Computed values

With r2SCAN+rVV10, we obtain for Bi₆SeO₁₂ (R-3) a density of 8.97 g/cm³, an energy above competing phases of 92 meV/atom and a cohesive energy of 3.93 eV/atom.
Calculations on V₂Ir₃Ga (P4/mmm) with DFT-r2SCAN yield a lowest optical phonon at the zone centre (negative if imaginary) of 68.51 cm⁻¹.
Calculations on P-3m1 Hf2N2S(0001) on R-3m Bi2Se3(0001) with r2SCAN+rVV10 yield a work of separation of 0.31 J/m², a shortest distance across of 3.11 Å and an interface dipole of 0.03 eV.
Calculations on Zr₂NiPd₃Al₂ (P3m1) with DFT-r2SCAN yield a wavelength (dip in reflectance) of 670 nm and a reflectance (dip in reflectance) of 36 %.
With DFT-r2SCAN, we obtain for NaCa₂IO₆ (P2₁/c) (600 K) a median free path (heat carriers) of 9.0 nm, a median speed (heat carriers) of 3.1 km/s and a median lifetime (heat carriers) of 2.4 ps.
Calculations on the Co_Zr defect in ZrMo₂O₈ (C2/m) with r2SCAN+rVV10 with HSE06 band edges (remark: further charges may be stable) yield a unpaired electrons (charge +2) of 1, a unpaired electrons (charge 0) of 1, a unpaired electrons (charge -1) of 4 and a unpaired electrons (charge -2) of 3.
Calculations on Y₄GaSe₂S (P2/m) with DFT-r2SCAN yield a shear modulus of 45.4 GPa, a Young's modulus of 113 GPa, a Poisson ratio of 0.25, a density of 5.35 g/cm³, a hydrostatic bulk modulus of 74.9 GPa and a universal anisotropy index of 1.1.
Calculations on PtTi₂Te₄ (Cm) with r2SCAN+rVV10 (remark: the magnetic order is undecided) yield a largest atomic moment of 0.50 μB, a magnetisation of 0.01 T, a size of the spin polarisation at Fermi level of 6 % and a lead of parallel spins over the best other order of 3 meV per magnetic atom.
Calculations on K₈Bi₂Se (Immm) with r2SCAN+rVV10 yield a mean Bader basin volume (K) of 26.2 Å³, a mean Bader basin volume (Bi) of 78.2 Å³ and a mean Bader basin volume (Se) of 61.0 Å³.
With r2SCAN+rVV10, we obtain for Pca21 Bi2MoO6(120) on Cmcm InPO4(010) a work of separation of 0.85 J/m², a shortest distance across of 2.03 Å and an interface dipole of -0.62 eV.
With DFT-r2SCAN, we obtain for Ag₂Au₉In (P4/mmm) a mean Bader basin volume (Ag) of 15.2 Å³, a mean Bader basin volume (Au) of 18.6 Å³ and a mean Bader basin volume (In) of 15.2 Å³.
With DFT-r2SCAN, we obtain for α-NbO₂ an elastic constant C33 of 393.5 GPa, an elastic constant C44 of 91.98 GPa, a Poisson's ratio (Hill average) of 0.330, a longitudinal speed of sound in a polycrystal of 7.822 km/s, a transverse speed of sound in a polycrystal of 3.943 km/s and an elastic Debye temperature of 578.9 K. Experiment gives it a C33 of 388 GPa (low-temperature phase (distorted rutile), at low temperature), a C44 of 94 GPa (single crystal, 293 K), a Poisson's ratio of 0.319 (tetragonal, 296 K, Hill average from single-crystal constants, ultrasonic pulse), a longitudinal speed of sound of 7.832 km/s (tetragonal, 296 K, Hill average from single-crystal constants, ultrasonic pulse), a transverse speed of sound of 4.069 km/s (tetragonal, 298 K, Hill average from single-crystal constants, ultrasonic pulse) and a Debye temperature of 596 K (low-temperature phase (distorted rutile), from elastic constants).
With SOGGA, we obtain for Ni₄Cu₃Zn (I4/mmm) (remark: doubtful: it includes the strain energy of another functional's geometry) a formation energy of 0.0 eV/atom.
With DFT-r2SCAN, we obtain for Ti₃GeN (Cmcm) a shear modulus of 107 GPa, a Young's modulus of 267 GPa, a Poisson ratio of 0.25, a density of 5.72 g/cm³, a hydrostatic bulk modulus of 178 GPa and a universal anisotropy index of 0.62.
With DFT-r2SCAN, we obtain for InGaPAs (Pmn2₁) a formation energy of -0.4 eV/atom.
Calculations on the Nd_Cd defect in AgCuCdGeSe₄ (I-4) (in the growth regime where the defect forms most readily) with r2SCAN+rVV10 with HSE06 band edges yield a formation energy with Fermi level at valence band top (charge +1) of 0.88 eV, a formation energy with Fermi level at valence band top (charge 0) of 1.69 eV and a formation energy with Fermi level at valence band top (charge -1) of 3.17 eV.
Calculations on C₁₃H₁₃NOS (P2₁) with r2SCAN+rVV10 yield a theoretical band gap of 3.1 eV.
Calculations on Na₃Hg₂ (P4₂/mnm) with DFT-r2SCAN yield a wavelength (dip in reflectance) of 400 nm and a reflectance (dip in reflectance) of 28 %.
Calculations on PbSn (R-3m) (-3% uniaxial strain along [1-100], other dimensions held) with PET-OMat-S (machine-learned potential) yield a lowest optical phonon at the zone centre (negative if imaginary) of 11.85 cm⁻¹.
Calculations on Hf₂MnCo (P4/mmm) with DFT-r2SCAN yield a sizes of spin moments (with spin-orbit coupling, Mn) of 0.46 μB, a sizes of spin moments (with spin-orbit coupling, Co) of 1.17 μB and a net spin moment (with spin-orbit coupling) of 0.28 μB per formula unit.
Calculations on Zr₄AuC₃ (P6₃/mmc) with DFT-r2SCAN yield a theoretical band gap with spin-orbit coupling of 0.00 eV.
With PET-MAD-S 1.6+D3(BJ) (machine-learned potential), we obtain for CS₂ (P4₂/mnm) (P = 1.5 GPa) an elastic constant C44 of 9.53 GPa and a Poisson's ratio (Hill average) of 0.316.
Calculations on SrMgAu₂Sn₂ (P-3m1) (with the lattice vectors of SrMgAu₂Ga₂) with SevenNet-0 (machine-learned potential) (remark: without LO-TO splitting) yield a highest zone-center phonon frequency of 236 cm-1.
Calculations on Si (100) covered by MgB₂ with DFT-r2SCAN yield an interface energy of 0.90 J/m².
With DFT-r2SCAN, we obtain for BaSrP₂O₇ (Pnma) a gap slope with pressure of 58.1 meV/GPa, a theoretical gap slope with log volume of -3.56 eV, a theoretical least direct gap slope with log volume of -3.56 eV and a hydrostatic bulk modulus of 61.2 GPa.
Calculations on VCoNiZn (P4mm) with DFT-r2SCAN yield a volume of 12 Å³/atom.
Calculations on Ga₂GeTe (I-42d) with HSEsol yield a theoretical band gap of 1.1 eV.
Calculations on Sc₃Hf₂TaPt₆ (Cmmm) with DFT-r2SCAN yield a volume of 18 Å³/atom.
Calculations on MnSiO₃ (P2₁/c) with LAK yield an elastic constant C33 of 129 GPa, an elastic constant C44 of 57.7 GPa and an elastic constant C66 of 55.0 GPa.
With DFT-r2SCAN, we obtain for the Cd_Pd defect (site 3 of 5) in Zr₃Pd₁₂In (P4/mmm) (1-in-24 replacement) a lattice constant a of 4.038 Å, a lattice constant c of 15.83 Å, a mean distance from the doped site to its 12 nearest neighbours of 2.830 Å and a change in volume per atom of 0.989 %.
Calculations on RbBe₂B₂O₄(BO₃) (Pmn2₁) with DFT-r2SCAN (remark: without LO-TO splitting) yield a highest zone-center phonon frequency of 1579 cm-1.
With HSE06+SOC, we obtain for electrons in KI (Fm-3m) a Seebeck coefficient at 900 K (doping 1e+18 per cm³) of -495 μV/K, a Seebeck coefficient at 900 K (doping 1e+19 per cm³) of -299 μV/K and a Seebeck coefficient at 900 K (doping 1e+20 per cm³) of -126 μV/K.